First-principles data

* ZnHfF₆ (Fm-3m, #225): HSE conventional cell volume (Z = 4) 521.3 Å³, volume per atom 16.29 Å³
* MgK₂ZnH₅F (I4mm, #107): HSE conventional cell volume 251.2 Å³, number of atoms in the cell 20
* PrSc₃(BO₃)₄ (C2/c, #15): r²SCAN conventional cell volume 884.8 Å³, number of formula units Z 4, volume per atom 11.06 Å³
* Tl₃OCl (C2/m, #12): r2SCAN+rVV10 conventional cell volume 498.6 Å³, number of formula units Z 4
* Ag₂SO₃ (P2₁/c, #14): r²SCAN conventional cell volume (24 atoms) 351.6 Å³
* LaInCuTeSe₂ (Pm, #6): r²SCAN conventional cell volume (12 atoms) 348.6 Å³
* RhPd₂Be₃ (P4/mmm, #123): r²SCAN conventional cell volume (6 atoms) 65.52 Å³
* SbScSe₂Te (R3m, #160): PET-OMAD-S+D3(BJ) (machine-learned potential) conventional cell volume (hexagonal axes, Z = 3) 369.3 Å³, volume per atom 24.62 Å³
* FePtNi₂Si₅ (Imm2, #44): GGA-PBEsol conventional cell volume (18 atoms) 239.0 Å³, volume per atom 13.28 Å³
* InGa₃Al₃As₇ (Cm, #8): PET-OMAD-S (machine-learned potential) conventional cell volume (28 atoms) 658.7 Å³
* chalcopyrite CdSnP₂: r²SCAN conventional cell volume 408.3 Å³, number of formula units Z 4, volume per atom 25.52 Å³
* BC8 Si: PET-OMat-S (machine-learned potential) conventional cell volume 294.7 Å³, number of atoms in the cell 16
* K₃Os₂O₈ (C2/m, #12): r²SCAN conventional cell volume (26 atoms) 441.7 Å³
* Ir₃Zn₂Si (Cmmm, #65): r²SCAN conventional cell volume (24 atoms) 317.5 Å³
* SrTeO₃ (P2₁/m, #11): GGA-PBEsol conventional cell volume 161.1 Å³, number of formula units Z 2, volume per atom 16.11 Å³
* Ba₃Au₂ (R-3, #148): r²SCAN conventional cell volume (hexagonal axes) 1719 Å³, number of formula units Z 9